Simulation summary

| Formula | Symmetry | Theory | Remark | Magnetic moment per formula unit [μB] |
|---|---|---|---|---|
| orthorhombic HgCd3S4 | Pmn2_1 | HSE06 | - | 0.00 |
| tetragonal HgFeRh4Al2 | P4/mmm | r2SCAN+rVV10 | another spin order may be lower | 4.57 |